Computed values

Within r2SCAN, PdAg2S (Cmcm) is found to have a cell volume V (16 atoms) of 278.9 Å³.
hexagonal YAg intermetallic (P63/mmc) was studied in MACE-MPA-0 (machine-learned potential), where its cell volume V equals 110.4 Å³ and its number of formula units Z equals 2.